Calculated properties

Formula & Symmetry & Case & Functional & Result \\
\hline
LaInTeO$_6$ & P$\bar{3}$1c, no. 163 & at T = 600 K & DFT-r2SCAN & lattice heat conductivity 3.0 W m⁻¹ K⁻¹; lattice thermal conductivity κ$_l$ in the absence of isotopic disorder 3.0 W m⁻¹ K⁻¹; lattice thermal conductivity at a grain size of 100 nm 2.4 W m⁻¹ K⁻¹; lattice heat diffusivity 1.1 mm²/s; constant-volume heat capacity 2.66 MJ/(m³ K); anharmonic phonon line width in % of frequency (heat-capacity-weighted average) 3.0 \\
Sr$_3$AsN & Pnma, no. 62 & at T = 300 K & r2SCAN+rVV10 & lattice heat conductivity 1.7 W m⁻¹ K⁻¹; lattice thermal conductivity κ$_l$ in the absence of isotopic disorder 1.7 W m⁻¹ K⁻¹; lattice thermal conductivity at a grain size of 100 nm 1.4 W m⁻¹ K⁻¹; lattice heat diffusivity 1.1 mm²/s; constant-volume heat capacity 1.49 MJ/(m³ K); anharmonic phonon line width in % of frequency (heat-capacity-weighted average) 3.6 \\
RhSbS & P2$_1$3, no. 198 & at T = 300 K & DFT-r2SCAN & lattice heat conductivity 20 W m⁻¹ K⁻¹; lattice thermal conductivity κ$_l$ in the absence of isotopic disorder 20 W m⁻¹ K⁻¹; lattice thermal conductivity at a grain size of 100 nm 8.6 W m⁻¹ K⁻¹; lattice heat diffusivity 9.8 mm²/s; constant-volume heat capacity 2.02 MJ/(m³ K); anharmonic phonon line width in % of frequency (heat-capacity-weighted average) 0.31 \\
apatite-type Ba$_2$La$_3$Si$_3$O$_{12}$F & - & at T = 300 K & DFT-r2SCAN & lattice thermal conductivity along the a axis 2.6 W m⁻¹ K⁻¹; lattice thermal conductivity κ$_l$ in the b direction 2.6 W m⁻¹ K⁻¹; LTC along the c-axis 2.6 W m⁻¹ K⁻¹ \\
Zn$_2$FeRh$_3$O$_8$ & R$\bar{3}$m, no. 166 & at T = 300 K & r2SCAN+U & lattice heat conductivity 32 W m⁻¹ K⁻¹; lattice thermal conductivity κ$_l$ in the absence of isotopic disorder 32 W m⁻¹ K⁻¹; lattice thermal conductivity at a grain size of 100 nm 14 W m⁻¹ K⁻¹; lattice heat diffusivity 11 mm²/s; constant-volume heat capacity 2.85 MJ/(m³ K); anharmonic phonon line width in % of frequency (heat-capacity-weighted average) 0.73 \\
Ca$_3$(BO$_3$)P & P6$_3$/mmc, no. 194 & at T = 600 K & DFT-r2SCAN & lattice thermal conductivity along the a axis 1.8 W m⁻¹ K⁻¹; lattice thermal conductivity κ$_l$ in the b direction 1.8 W m⁻¹ K⁻¹; LTC along the c-axis 1.8 W m⁻¹ K⁻¹ \\
Rb$_3$AuSi$_4$ & Pmmn, no. 59 & at T = 300 K & DFT-r2SCAN & lattice heat conductivity 0.63 W m⁻¹ K⁻¹; lattice thermal conductivity κ$_l$ in the absence of isotopic disorder 0.63 W m⁻¹ K⁻¹; lattice thermal conductivity at a grain size of 100 nm 0.50 W m⁻¹ K⁻¹; lattice heat diffusivity 0.52 mm²/s; constant-volume heat capacity 1.20 MJ/(m³ K); anharmonic phonon line width in % of frequency (heat-capacity-weighted average) 4.5 \\
Be2PN3 & Cmc21 & at 300 K & DFT-r2SCAN & lattice heat conductivity 110 W m⁻¹ K⁻¹; lattice thermal conductivity κ$_l$ in the absence of isotopic disorder 110 W m⁻¹ K⁻¹; lattice thermal conductivity at a grain size of 100 nm 50 W m⁻¹ K⁻¹; lattice heat diffusivity 44 mm²/s; constant-volume heat capacity 2.59 MJ/(m³ K); anharmonic phonon line width in % of frequency (heat-capacity-weighted average) 0.20 \\